With r²SCAN, we obtain for Y3ScO6 (Ia-3) an orientation-averaged linear expansion coefficient α(300 K) of 7.3 ×10⁻⁶ K⁻¹, a linear thermal expansivity α averaged over the range 300–1000 K of 8.6 ×10⁻⁶ K⁻¹, a full-QHA average linear expansion coefficient α at 300 K of 7.6 ×10⁻⁶ K⁻¹, a thermodynamic Gruneisen parameter (300 K) of 1.41, a thermal pressure slope αV·KT at 300 K of 3.3 MPa/K and a zero-point volume expansion of 0.66 % of volume.
With HSE12s, we obtain for BaLaO (P4/nmm) (remark: without LO-TO splitting) a highest phonon wavenumber at q = 0 (without LO–TO splitting) of 379 1/cm.
Calculations on C2H3ON5 (P21/m, #11) with r²SCAN+rVV10 shifted to the HSE06 gap yield a refractive index in the long-wavelength limit of 1.73, a high-frequency dielectric constant of 2.98, a refractive index n (λ = 589 nm) of 1.76, a long-wavelength Δn of 0.403, a double refraction for 589 nm light of 0.430 and a reciprocal dispersive power of 35.
Calculations on BiSnAu3 (P21/c, #14) with r²SCAN yield a plasma frequency of 3.78 eV, a square root of the mean-square Fermi velocity of 5.87 ×10⁵ m/s, a ρ0λ product of 21.7 ×10⁻¹⁶ Ω m², a minimum unscreened plasma frequency of 3.52 eV, a largest principal plasma frequency of 4.02 eV and a ρ0λ along the best axis of 19.3 ×10⁻¹⁶ Ω m².
Calculations on PtV2S6 (C2/m) with r²SCAN+rVV10 yield a mean atomic volume of 17.6 Å^3/atom.
Calculations on Sn2Rh (I4/mcm, #140) ((001) biaxial strain, ε = +2%) with r²SCAN yield a frequency of the lowest Γ-point optical mode (negative values denote imaginary frequencies) of 64.41 1/cm.
Calculations on B7H3 glass (2.133 g/cm3) with r²SCAN+rVV10 (remark: a learned potential made the glass; the glass is under strong stress; the alloy has partly unmixed) yield a κ_min (Cahill-Pohl, 300 K) of 2.0 W/(m·K), a Cahill-Pohl lower limit to the thermal conductivity at high T of 4.3 W/(m·K), a longitudinal acoustic (LA) sound velocity vLA of 12.0 km/s and a transverse sound velocity of 6.97 km/s.
Calculations on a (010)-oriented surface of MnSmSi2 (Cmcm, #63) with r²SCAN yield an E_surf of 1.33 J/m2.
Calculations on InPtF6 (P-1, #2) with r²SCAN yield an elastic stiffness C11 of 43.3 GPa, an elastic stiffness C12 of 15.8 GPa, an elastic stiffness C13 of 26.5 GPa, an elastic stiffness C22 of 49.8 GPa, an elastic stiffness C23 of 38.1 GPa and an elastic stiffness C33 of 71.6 GPa.
Calculations on TiMoGe (Pmmn) with r²SCAN yield an unscreened Drude plasma energy of 3.07 eV, a smallest eigenvalue of the unscreened plasma frequency tensor of 2.10 eV, a lowest volume plasmon energy Ep of 19.91 eV, a solar-weighted absorptance of an optically thick sample of 42 %, a fraction of daylight transmitted by a 10-nm-thick film of 18 % and a width of the photon-energy range with hyperbolic dispersion of 0.00 eV.
With r²SCAN, we obtain for Ca4C3 (R-3, #148) a theoretical density of 1.82 g/cm3, an energy relative to competing phases of 138 meV atom⁻¹, a cohesive energy of the solid of 4.52 eV atom⁻¹ and an electronic DOS g(EF) of 0.61 per eV per atom.
With r²SCAN, we obtain for HfSc4N5 (C2/m, #12) a mean atomic volume of 11.4 Å^3/atom.
With HSE, we obtain for HfPdAuGa (F-43m) (remark: doubtful: it includes the strain energy of another functional's geometry) an enthalpy of formation of -0.66 eV atom⁻¹.
Calculations on a germanium-for-arsenic substitution in RuVAs (F-43m, #216) (growth conditions most conducive to defect formation) with r²SCAN with HSE06 band edges yield a formation energy (EF = Eg/2) of 0.77 eV.
Calculations on Ni3IrCu2 (Fddd) with r²SCAN yield a plasma frequency of 3.98 eV, a square root of the mean-square Fermi velocity of 2.80 ×10⁵ m/s, a ρ0λ product of 12.1 ×10⁻¹⁶ Ω m², a minimum unscreened plasma frequency of 3.72 eV, a largest principal plasma frequency of 4.21 eV and a ρ0λ along the best axis of 10.8 ×10⁻¹⁶ Ω m².
Calculations on Hg3Zn5S6Se2 (P3m1) with Stillinger-Weber (force field) yield a frequency of the lowest Γ-point optical mode (negative values denote imaginary frequencies) of 22.70 1/cm.